NdRuSi₃ (I4mm, #107)
functional: DFT (r2SCAN)
incompressibility: 125 GPa

NaGeS₂ (P-1, #2)
functional: DFT (r2SCAN)
incompressibility: 19 GPa